We ran vdW-DF-cx on SnCl4 (space group P2/c) and found that its unit cell volume (10 atoms) is 257.0 Å³. We ran HSE06 on Ba<sub>2</sub>LaNbO<sub>6</sub> (space group C2/m) and found that its unit cell volume is 321.0 Å³, its number of atoms in the cell is 20 and its volume per atom is 16.05 Å³.